Calculated properties

full-Heusler Mn2VGa by r2SCAN => unit cell volume 221.6 Å³, number of formula units Z 4
strontium stannate in C2/m, #12 by HSE06 => volume of the conventional unit cell (Z = 4) 297.0 Å³, volume per atom 14.85 Å³
Mn3Pd2 in Immm, #71 by r2SCAN => unit cell volume 147.2 Å³, number of formula units Z 2
CdHgSe2 in P-4m2, #115 by PBEsol => volume of the unit cell 229.1 Å³, number of formula units Z 2
Sb3As5Te6 in Pm by MACE-MPA-0 (machine-learned potential) => volume of the conventional unit cell 402.9 Å³, number of atoms in the cell 14
BeZn4S5 in R3m, #160 by PET-OMAD-S (machine-learned potential) => unit-cell volume (hexagonal axes, Z = 3) 546.5 Å³
Na3VTe4 in R3m, #160 by MACE-MPA-0+D3(BJ) (machine-learned potential) => unit-cell volume (hexagonal axes, 24 atoms) 691.5 Å³
SrCrF6 in Fm-3m, #225 by MS-B86bl => cell volume V 635.8 Å³, number of formula units Z 4, volume per atom 19.87 Å³
Sr2ZrNbO6 in Fm-3m by PBEsol => unit cell volume (40 atoms) 539.3 Å³, volume per atom 13.48 Å³
LiPbSbTe3 in Cm, #8 by r2SCAN => cell volume 375.7 Å³, number of atoms in the cell 12, volume per atom 31.31 Å³
C13H16N4O4S in P-1, #2 by r²SCAN+rVV10 => volume of the conventional unit cell (76 atoms) 715.2 Å³
FrCuO2 in Cmcm, #63 by PBEsol+U => unit cell volume (Z = 4) 357.5 Å³